Within r2SCAN, PaPdKS3 (Cmcm) is found to have a me*[100] of 3.5 m0. Within r2SCAN+rVV10, CaSn3Te4 (I4/mmm) is found to have a conduction-band effective mass parallel to the ab plane of 0.17 m0 and an electron effective mass along the c axis of 0.13 m0. C4H8ClN (P2_1/c) was studied in r2SCAN+rVV10, where its electron effective mass along a direction 7° from [100] equals 1.3 m0, its electron m* at 7° relative to the a–b plane normal equals 3.8 m0 and its electron mass parallel to the b-axis equals 3.9 m0. SnZnLa2S5 (Cmc2_1) was studied in r2SCAN, where its me*[100] equals 0.68 m0, its electron effective mass along the c axis equals 1.3 m0 and its electron mass parallel to the b-axis equals 1.9 m0. Within r2SCAN, Pr3WO9B (P6_3) is found to have a conduction-band effective mass parallel to the ab plane of 5.1 m0 and an electron effective mass along the c axis of 2.0 m0. BaSr4O5 (C2/m) was studied in r2SCAN, where its electron mass parallel to the b-axis equals 0.43 m0, its electron effective mass along a direction 22° from [100] equals 0.49 m0 and its electron m* at 22° relative to the a–b plane normal equals 0.80 m0. C17H14CuN5S (P-1) was studied in r2SCAN+rVV10, where its electron effective mass along a direction 3° from [100] equals 2.1 m0, its effective electron mass at 2° to the b* axis equals 4.0 m0 and its electron m* at 2° relative to the a–b plane normal equals 34 m0. K3In2I5 (C2/m) was studied in r2SCAN+rVV10, where its electron mass parallel to the b-axis equals 0.31 m0, its electron effective mass along a direction 3° from [100] equals 0.99 m0 and its electron m* at 3° relative to the a–b plane normal equals 8.2 m0. Within r2SCAN, IrAsS (Pmn21) is found to have an electron effective mass along the c axis of 0.45 m0, an electron mass parallel to the b-axis of 0.67 m0 and a me*[100] of 0.77 m0. Within r2SCAN+rVV10, TbSmBr3 (C2/m) is found to have an electron mass parallel to the b-axis of 0.90 m0, an electron effective mass along the c axis of 1.5 m0 and an electron effective mass m* parallel to the reciprocal axis a* of 33 m0. Within r2SCAN+rVV10, In2CaI4 (C2/m) is found to have an electron effective mass along a direction 17° from [100] of 0.88 m0, an electron mass parallel to the b-axis of 0.97 m0 and an electron m* at 17° relative to the a–b plane normal of 1.5 m0. KBa4Sb3O (I4/mcm) was studied in r2SCAN+rVV10, where its conduction-band effective mass parallel to the ab plane equals 0.59 m0 and its electron effective mass along the c axis equals 6.5 m0.